Computed values

WPt3 (P4/mmm)
functional: GGA-PBEsol
lowest Γ-point phonon frequency excluding acoustic modes (imaginary reported as negative): 78.30 cm-1
average linear CTE at room temperature: 7.335 ppm/K
mode-averaged Grüneisen parameter at room temperature: 2.422
Cp (300 K): 99.80 J/(mol K)
absolute entropy at 298.15 K: 152.52 J/(mol K)

Ba2CaAl2As4 (C2/m)
functional: GGA-PBEsol
lowest Γ-point phonon frequency excluding acoustic modes (imaginary reported as negative): 53.90 cm-1
average linear CTE at room temperature: 14.06 ppm/K
mode-averaged Grüneisen parameter at room temperature: 1.274
Cp (300 K): 214.92 J/(mol K)
absolute entropy at 298.15 K: 326.61 J/(mol K)